crystal  symmetry  case  theory  remark  result
HfTa2P  Cmcm  (100) surface, ending in HfTa2P over HfTa2P  DFT-r2SCAN  -  mean tensile surface stress (τ_11 + τ_22)/2 2.9 N/m
Sr3Fe3SbSi2O14  P321  (20-21) surface  r²SCAN+U+rVV10  may be polar  γ_surf 1.35 J m⁻²